DFT results

Ta₃NpRb₂O₁₂ [R3̄m, rhombohedral] / DFT-r2SCAN / per-atom electron population of the occupied Ta(5d) states: 2.3 / barycentre of the filled part of the Ta 5d band referenced to the valence band edge Ev: -3.48 eV / per-atom electron population of the occupied O(2p) states: 4.8 / barycentre of the filled part of the O 2p band referenced to the valence band edge Ev: -2.23 eV
Sc₂YK₃Se₆ [C2/m, monoclinic] / r²SCAN+rVV10 / mean Bader basin volume V_Bader of K: 20.9 Å³ / mean Bader basin volume V_Bader of Y: 15.1 Å³ / mean Bader basin volume V_Bader of Sc: 11.0 Å³ / mean Bader basin volume V_Bader of Se: 36.7 Å³
IrUSi [Pnma, orthorhombic] / DFT-r2SCAN / Fermi-level density of states: 0.45 per eV per atom
Zr₀.₈Ga₀.₂O₁.₉ on top of 4H-SiC / DFT-r2SCAN (remark: a learned potential made the glass) / dielectric film density: 5.136 g cm⁻³ / optical dielectric constant of the insulator: 4.244
Ni₂₀Ti₃B₆ [Fm3̄m, cubic] / DFT-r2SCAN / average self-force constant of Ti: 143 N/m / average self-force constant of Ni: 188 N/m / average self-force constant of B: 169 N/m
(101̄0)-oriented In₂Mg₇ surface [P3̄1m, trigonal], thickness t = 9.5 Å / DFT-PBEsol / work function: 3.64 eV
VCaLiF₆ [P312, trigonal] / r²SCAN+U / rms vibrational amplitude of fluorine in the c direction at 298 K: 0.121 Å / root mean square atomic displacement (F, ⊥ c, 298 K): 0.113 Å
Cu₂Ir [C2/m, monoclinic] / DFT-r2SCAN / CIELAB lightness: 82 / CIE a*: 0.00 / colour coordinate b*: 0.00 / C*ab: 0.00
Ca₄SeTe₃ [Cmmm, orthorhombic] / DFT-r2SCAN / ΔEf: -2.00 eV per atom
Pt₉Mn₂Sc [P4/mmm, tetragonal] / DFT-r2SCAN / DOS at EF with SOC: 0.75 per eV per atom / spin-orbit-corrected cohesive energy E_coh: 5.42 eV per atom
BaAs2Te4 [Fdd2] / r²SCAN+rVV10 / E_hull: 87 meV atom⁻¹ / cohesive energy of the solid: 3.16 eV per atom / density: 5.70 g cm⁻³ / formation energy with SOC: -0.532 eV per atom
Sn₄SbAsTe₂ [P2/m, monoclinic] / r²SCAN+rVV10 / Te 5s partial density of states at the Fermi level per eV per Te atom: 0.023 / Te 5p partial density of states at the Fermi level per eV per Te atom: 0.57
(103)-oriented barium manganese arsenide surface [I4/mmm, tetragonal], outermost layer Mn, subsurface As, from the bulk band edges / DFT-HSE06 / surface EA: 2.93 eV
Cs₃LaAs₂O₈ [P3̄m1, trigonal] / DFT-r2SCAN / distance between the nearest arsenic and oxygen atoms: 1.66 Å / distance between the nearest lanthanum and oxygen atoms: 2.40 Å / distance between the nearest cesium and oxygen atoms: 2.86 Å
SnAg₂Ba₂ [C2/c, monoclinic] / DFT-r2SCAN / per-atom electron population of the occupied Sn(5p) states: 4.0 / DOS-weighted average of E − EF over occupied Sn 5p states: -1.68 eV
Ga₂BaSi₂ [Pnma, orthorhombic] / DFT-r2SCAN / per-atom electron population of the occupied Si(3p) states: 3.1 / DOS-weighted average of E − EF over occupied Si 3p states: -3.18 eV
GeSi₂N₄ [Pnma, orthorhombic] / DFT-r2SCAN / ΔEf: -0.81 eV per atom
germanium [P4₃2₁2, tetragonal], under +2.25% shear between [110] and [001] / DFT-HSE06 / calculated bandgap energy: 0.91 eV
Ag₉Mg₃Y₂ [C222, orthorhombic] / DFT-r2SCAN / Fermi-level density of states: 0.48 per eV per atom
Sn₃In₂S₇ [P2₁/m, monoclinic] / DFT-r2SCAN / distance between the nearest tin and sulfur atoms: 2.55 Å / distance between the nearest indium and sulfur atoms: 2.56 Å
RuFeTiHf [P4mm, tetragonal] / DFT-r2SCAN / Drude plasma frequency: 3.60 eV / square root of the mean-square Fermi velocity: 5.38 ×10⁵ m/s / resistivity–mean free path product (ρλ): 21.3 ×10⁻¹⁶ Ω m² / lowest Drude plasma frequency: 3.10 eV / largest intraband plasma frequency: 3.82 eV / electrical resistivity times electron mean free path (ρ·λ) for transport along the best axis: 18.7 ×10⁻¹⁶ Ω m²
ZnMg₂Sc₂ [I4/mmm, tetragonal] / DFT-r2SCAN / CIELAB lightness: 83 / CIE a*: 1 / colour coordinate b*: 7 / C*ab: 7
TiN (001) bonded to N-ended TaN (101̄2) (tungsten carbide type) / r²SCAN+rVV10 / W_sep: 1.51 J m-2 / adhesion work (no more than twice the surface energy of the metal): 1.51 J m-2 / wetting angle θ: 99 degrees / interlayer distance at the interface: 1.94 Å
Zr₃La₄O₁₂ [P1̄, triclinic] / DFT-r2SCAN / bulk modulus B: 154 GPa